Calculated properties

compound, symmetry, method, result
Zn₅N₃, "P3̄1m, trigonal", r2SCAN, volume of the conventional unit cell 1042 Å³; number of formula units Z 10
TiGa₂SrO₆, "R32, rhombohedral", LAK, volume of the conventional unit cell (hexagonal axes) 339.7 Å³; number of atoms in the cell 30